Task: estimate the WC result for hexagonal InYAl (P6_3/mmc).
Answer: electronic density of states near the Fermi level (within about 0.2 eV) 0.428 states/eV per atom

Task: estimate the DFT (LDA) result for Ba3Co (Cmmm).
Answer: electronic density of states near the Fermi level (within about 0.2 eV) 1.110 states/eV per atom and mean Fermi velocity ⟨vF⟩ 2.305 10⁵ m/s

Q: What does DFT-PBEsol give for tetragonal Li4PtO4 (I4/m)?
A: The electronic density of states near the Fermi level (within about 0.2 eV) is 0.802 states/eV per atom.

Task: estimate the HSE12+SOC result for CaCd2GeSi (I4mm).
Answer: electronic density of states near the Fermi level (within about 0.2 eV) 0.300 states/eV per atom

Q: What does BEEF-vdW give for hexagonal Pd3Ni3GeSi2 (P-6)?
A: The electronic density of states near the Fermi level (within about 0.2 eV) is 0.279 states/eV per atom.

Q: What does LDA (VWN) give for 1T-tantalum(IV) telluride (P-3m1)?
A: The electronic density of states near the Fermi level (within about 0.2 eV) is 0.623 states/eV per atom and the mean Fermi velocity ⟨vF⟩ is 4.889 10⁵ m/s.

Q: What does DFT (r2SCAN) give for Sr2IrGaN (P4/mmm)?
A: The electronic density of states near the Fermi level (within about 0.2 eV) is 0.559 states/eV per atom, the ħω_p (directional average) is 5.264 eV, the basal-plane Drude plasma energy ħω_p is 4.887 eV, the intraband plasma frequency ωp (E ∥ c) is 5.948 eV, the ⟨ρλ⟩ (orientational average) is 11.67 10⁻¹⁶ Ω m² and the basal-plane ρλ is 14.04 10⁻¹⁶ Ω m².

Task: estimate the DFT (r2SCAN) result for tetragonal Rh4PtAl5 (P4/mmm).
Answer: electronic density of states near the Fermi level (within about 0.2 eV) 0.259 states/eV per atom

Q: What does DFT-PBEsol give for tetragonal Mn2Co3Pt2Ni (I-4m2)?
A: The electronic density of states near the Fermi level (within about 0.2 eV) is 1.381 states/eV per atom, the spin polarization P close to the Fermi level is 30.59 % and the maximum local spin moment is 2.614 μB.

Q: What does HSE06+D3(BJ) give for HfTaSnSe6 (Cm) (at 4.5 GPa)?
A: The electronic density of states near the Fermi level (within about 0.2 eV) is 0.148 states/eV per atom.

Task: estimate the optB86b-vdW result for Ba2Au3In4Ga (P-4m2) (-1.5% biaxial strain in the (100) plane).
Answer: electronic density of states near the Fermi level (within about 0.2 eV) 0.544 states/eV per atom

Q: What does hybrid DFT (HSE06) give for orthorhombic AgTeS2 (Pmn2_1)?
A: The electronic density of states near the Fermi level (within about 0.2 eV) is 0.116 states/eV per atom.

Task: estimate the SOGGA result for trigonal CaYCu2Sn2 (P-3m1).
Answer: electronic density of states near the Fermi level (within about 0.2 eV) 0.424 states/eV per atom

Q: What does optB88-vdW give for tetragonal SnCdSeTe (P4mm)?
A: The electronic density of states near the Fermi level (within about 0.2 eV) is 0.199 states/eV per atom and the mean Fermi velocity ⟨vF⟩ is 5.690 10⁵ m/s.

Task: estimate the DFT (r2SCAN) result for CoPt7 (I4/mmm) (+0.8% biaxial strain in the (001) plane).
Answer: electronic density of states near the Fermi level (within about 0.2 eV) 1.012 states/eV per atom, spin polarization P close to the Fermi level -8.40 % and maximum local spin moment 2.259 μB

Task: estimate the PBEsol+SOC result for orthorhombic Zr2TiSi6 (C222).
Answer: electronic density of states near the Fermi level (within about 0.2 eV) 0.468 states/eV per atom